1. KMgScTe$_{3}$ (space group P2$_{1}$/m): r²SCAN+rVV10 electrons per atom (filled shells, Te 5p) 5.0, band centre from the valence band top (filled shells, Te 5p) -1.95 eV
2. Ti6Ga2C (space group Fm-3m): r²SCAN electrons per atom (filled shells, Ti 3d) 2.9, band centre from the Fermi level (filled shells, Ti 3d) -1.74 eV, electrons per atom (filled shells, Ga 4s) 1.2, band centre from the Fermi level (filled shells, Ga 4s) -7.01 eV, electrons per atom (filled shells, Ga 4p) 2.8, band centre from the Fermi level (filled shells, Ga 4p) -2.50 eV
3. CrMnFeAl (space group R3m): r²SCAN electrons per atom (filled shells, Al 3p) 2.7, band centre from the Fermi level (filled shells, Al 3p) -3.52 eV
4. Zr$_{4}$Nb$_{2}$Ga$_{3}$N$_{3}$ (space group C2/c): r²SCAN electrons per atom (filled shells, Zr 4d) 2.7, band centre from the Fermi level (filled shells, Zr 4d) -3.12 eV, electrons per atom (filled shells, Nb 4d) 3.9, band centre from the Fermi level (filled shells, Nb 4d) -2.99 eV, electrons per atom (filled shells, Ga 4s) 1.1, band centre from the Fermi level (filled shells, Ga 4s) -6.55 eV
5. MgIrPdGa (space group F$\bar{4}$3m): r²SCAN electrons per atom (filled shells, Ga 4p) 2.5, band centre from the Fermi level (filled shells, Ga 4p) -4.28 eV
6. RhNbO$_{4}$ (space group I4$_{1}$md): r²SCAN electrons per atom (filled shells, Rh 4d) 7.2, band centre from the valence band top (filled shells, Rh 4d) -2.85 eV, electrons per atom (filled shells, Nb 4d) 2.5, band centre from the valence band top (filled shells, Nb 4d) -5.34 eV, electrons per atom (filled shells, O 2p) 4.8, band centre from the valence band top (filled shells, O 2p) -4.51 eV
7. Pa2CH2 (space group P-3m1): r²SCAN electrons per atom (filled shells, Pa 6d) 2.8, electrons per atom (filled shells, Pa 5f) 1.5, band centre from the Fermi level (filled shells, Pa 5f) -1.61 eV, electrons per atom (filled shells, C 2p) 2.9, band centre from the Fermi level (filled shells, C 2p) -2.75 eV, electrons per atom (filled shells, H 1s) 1.0
8. C$_{16}$H$_{24}$Cl$_{4}$N$_{2}$Pd (space group C2): r²SCAN+rVV10 electrons per atom (filled shells, C 2p) 2.9, band centre from the valence band top (filled shells, C 2p) -4.91 eV, electrons per atom (filled shells, Cl 3p) 5.5, band centre from the valence band top (filled shells, Cl 3p) -2.14 eV
9. ZrCuSiAs (space group P4/nmm): r²SCAN electrons per atom (filled shells, Zr 4d) 3.2, band centre from the Fermi level (filled shells, Zr 4d) -3.04 eV, electrons per atom (filled shells, Cu 3d) 9.7, band centre from the Fermi level (filled shells, Cu 3d) -3.70 eV, electrons per atom (filled shells, Si 3p) 2.8, band centre from the Fermi level (filled shells, Si 3p) -3.71 eV
10. Mn$_{2}$Rh$_{4}$GaAl (space group P4/mmm): r²SCAN electrons per atom (filled shells, Ga 4p) 2.3, band centre from the Fermi level (filled shells, Ga 4p) -3.89 eV, electrons per atom (filled shells, Al 3p) 2.2, band centre from the Fermi level (filled shells, Al 3p) -3.83 eV
11. K$_{2}$CaMgP$_{2}$ (space group Ibam): r²SCAN+rVV10 electrons per atom (filled shells, K 3p) 6.0, band centre from the valence band top (filled shells, K 3p) -14.28 eV, electrons per atom (filled shells, P 3p) 4.9, band centre from the valence band top (filled shells, P 3p) -0.92 eV
12. BaTiO$_{3}$ (barium titanate) (space group P6$_{3}$/mmc): r²SCAN electrons per atom (filled shells, Ba 5p) 5.9, band centre from the valence band top (filled shells, Ba 5p) -10.59 eV, electrons per atom (filled shells, Ti 3d) 2.0, band centre from the valence band top (filled shells, Ti 3d) -3.15 eV, electrons per atom (filled shells, O 2p) 5.1, band centre from the valence band top (filled shells, O 2p) -2.13 eV
13. ScMn$_{6}$Al$_{6}$ (space group Imm2): r²SCAN electrons per atom (filled shells, Sc 3d) 1.9, band centre from the Fermi level (filled shells, Sc 3d) -1.87 eV, electrons per atom (filled shells, Mn 3d) 5.7, band centre from the Fermi level (filled shells, Mn 3d) -2.74 eV, electrons per atom (filled shells, Al 3p) 2.4, band centre from the Fermi level (filled shells, Al 3p) -3.31 eV
14. VNi$_{3}$Al$_{2}$ (space group P4/mmm): r²SCAN electrons per atom (filled shells, V 3d) 3.9, band centre from the Fermi level (filled shells, V 3d) -2.08 eV, electrons per atom (filled shells, Ni 3d) 8.9, band centre from the Fermi level (filled shells, Ni 3d) -2.55 eV, electrons per atom (filled shells, Al 3p) 2.5, band centre from the Fermi level (filled shells, Al 3p) -4.53 eV
15. Ag$_{2}$Cu(SeO$_{3}$)$_{2}$ (space group C2/m): r²SCAN+U+rVV10 electrons per atom (filled shells, O 2p) 4.9, band centre from the valence band top (filled shells, O 2p) -3.73 eV
16. AcBiCr2O6 (space group R3): r²SCAN+U electrons per atom (filled shells, Ac 6d) 1.1, band centre from the valence band top (filled shells, Ac 6d) -3.70 eV, electrons per atom (filled shells, Ac 5f) 0.4, band centre from the valence band top (filled shells, Ac 5f) -3.39 eV, electrons per atom (filled shells, O 2p) 4.9, band centre from the valence band top (filled shells, O 2p) -3.17 eV
17. Ba$_{6}$Ti$_{2}$Nb$_{10}$Si$_{8}$O$_{51}$ (space group P1): r²SCAN electrons per atom (filled shells, Si 3p) 0.9, band centre from the valence band top (filled shells, Si 3p) -4.20 eV, electrons per atom (filled shells, O 2p) 5.0, band centre from the valence band top (filled shells, O 2p) -2.28 eV
18. MnNpO$_{4}$(OH)$_{2}$ (space group P$\bar{1}$): r²SCAN+U electrons per atom (filled shells, O 2p) 4.6, band centre from the valence band top (filled shells, O 2p) -3.13 eV, electrons per atom (filled shells, H 1s) 0.3, band centre from the valence band top (filled shells, H 1s) -6.22 eV
19. Ba$_{2}$ScWO$_{6}$ (space group R$\bar{3}$m): r²SCAN+U electrons per atom (filled shells, O 2p) 5.0, band centre from the valence band top (filled shells, O 2p) -4.27 eV
20. Rb2Lu2(Te4O10)(TeO3)2 (space group P-1): r²SCAN electrons per atom (filled shells, Rb 4p) 6.0, band centre from the valence band top (filled shells, Rb 4p) -8.74 eV, electrons per atom (filled shells, Lu 5d) 1.2, band centre from the valence band top (filled shells, Lu 5d) -3.06 eV, electrons per atom (filled shells, Lu 4f) 14, band centre from the valence band top (filled shells, Lu 4f) -1.67 eV
21. VCr4Ga (space group C2/m): r²SCAN electrons per atom (filled shells, Ga 4p) 2.6, band centre from the Fermi level (filled shells, Ga 4p) -3.09 eV
22. Sr2Au3Zn (space group Fmmm): r²SCAN electrons per atom (filled shells, Au 5d) 9.8, band centre from the Fermi level (filled shells, Au 5d) -4.63 eV, electrons per atom (filled shells, Zn 3d) 10, band centre from the Fermi level (filled shells, Zn 3d) -7.67 eV
23. Ag2Au3Ga (space group C2/c): r²SCAN electrons per atom (filled shells, Ag 4d) 9.8, band centre from the Fermi level (filled shells, Ag 4d) -4.63 eV, electrons per atom (filled shells, Au 5d) 9.7, band centre from the Fermi level (filled shells, Au 5d) -4.58 eV, electrons per atom (filled shells, Ga 4s) 1.4, band centre from the Fermi level (filled shells, Ga 4s) -6.71 eV
24. La$_{4}$PdPt$_{3}$ (space group Pmm2): r²SCAN electrons per atom (filled shells, Pt 5d) 8.9, band centre from the Fermi level (filled shells, Pt 5d) -3.41 eV